{"compound": "Y₆CoBiSb (yttrium cobalt bismuth antimonide)", "space_group": "No. 174", "system": "+2% equibiaxial strain in (10-10)", "method": "PBEsol+DMFT", "Sommerfeld coefficient γ [mJ/(mol K²)]": 37.872}
{"compound": "Y3Co2Ga", "space_group": "P4/mmm", "method": "PBEsol+DMFT", "Sommerfeld coefficient γ [mJ/(mol K²)]": 27.576}
{"compound": "TiCr2Co9", "space_group": "P4/mmm", "method": "PBEsol+DMFT", "Sommerfeld coefficient γ [mJ/(mol K²)]": 35.69}
{"compound": "ZrCo₂As₂ (zirconium cobalt arsenide)", "space_group": "No. 129", "system": "(100) slab, d_slab = 7.9 Å", "method": "PBEsol+DMFT", "Sommerfeld coefficient γ [mJ/(mol K²)]": 16.145}
{"compound": "paramontroseite VO₂", "space_group": "No. 62", "system": "-2.4% equibiaxial strain in (010)", "method": "PBEsol+DMFT", "Sommerfeld coefficient γ [mJ/(mol K²)]": 24.642}
{"compound": "SrPbCu2O2Se2", "space_group": "P3m1", "system": "on the lattice of SrPbCu2O2S2", "method": "PBEsol+DMFT", "Sommerfeld coefficient γ [mJ/(mol K²)]": 10.808}
{"compound": "TaRhCoCu", "space_group": "F-43m", "method": "PBEsol+DMFT", "Sommerfeld coefficient γ [mJ/(mol K²)]": 3.544}
{"compound": "BaNi₂Sb₂ (barium nickel antimonide)", "space_group": "No. 139", "method": "PBEsol+DMFT", "Sommerfeld coefficient γ [mJ/(mol K²)]": 7.565}
{"compound": "Sc₂Co₃RhSn₂ intermetallic", "space_group": "No. 69", "method": "PBEsol+DMFT", "remark": "doubtful: the result may owe much to the strain of another method's geometry", "Sommerfeld coefficient γ [mJ/(mol K²)]": 40.760}
{"compound": "MnSi₆ (manganese silicide)", "space_group": "No. 63", "method": "PBEsol+DMFT", "Sommerfeld coefficient γ [mJ/(mol K²)]": 7.203}
{"compound": "Y2Ni4AlSi3", "space_group": "P-4m2", "system": "+1.6% biaxial strain in the (001) plane", "method": "PBEsol+DMFT", "Sommerfeld coefficient γ [mJ/(mol K²)]": 15.26}
{"compound": "ScNiC₂ (scandium nickel carbide)", "space_group": "No. 129", "method": "PBEsol+DMFT", "Sommerfeld coefficient γ [mJ/(mol K²)]": 4.632}